Simulation summary

We ran PBEsol+D3(BJ) on Ga₂AlAs₃ in I-4m2 and found that its unit cell volume is 268.6 Å³ and its number of formula units Z is 2.
We ran r2SCAN on Zr3PdNi3Bi4 in Pm and found that its unit cell volume (Z = 1) is 229.7 Å³.
When YZr₄Co₅ in P4/mmm is calculated with r2SCAN, the unit cell volume (Z = 1) is 170.7 Å³.
We ran MACE-MPA-0 (machine-learned potential) on Ge3TiO8 in Immm and found that its unit cell volume (Z = 2) is 239.1 Å³.
When LaAu2CdGa2 in P-3m1 is calculated with PET-OMat-S (machine-learned potential), the unit cell volume (Z = 1) is 129.5 Å³ and the volume per atom is 21.59 Å³.
We ran rev-vdW-DF2 on hexaiododisilane in R-3 (remark: doubtful: two programs disagree under rev-vdW-DF2) and found that its unit cell volume (hexagonal axes, Z = 6) is 973.2 Å³.
When Cu3AuBe4 in R3 is calculated with r2SCAN, the unit cell volume (hexagonal axes) is 254.6 Å³ and the number of atoms in the cell is 24.
We ran PET-MAD-S 1.6 (machine-learned potential) on InTiF₅ in Imm2 and found that its unit cell volume (Z = 2) is 262.6 Å³.
We ran PW91 on TlNa₂ in P6/mmm and found that its unit cell volume (Z = 1) is 89.31 Å³.
When Au₃Zn in I4/mmm is calculated with r2SCAN, the unit cell volume (8 atoms) is 133.4 Å³ and the volume per atom is 16.68 Å³.
We ran r2SCAN+D4 on zinc aluminate in Imma and found that its unit cell volume is 262.9 Å³, its number of formula units Z is 4 and its volume per atom is 9.388 Å³.
When Ti₄GeSe₈ in R-3m is calculated with r2SCAN, the unit cell volume (hexagonal axes, Z = 3) is 888.4 Å³.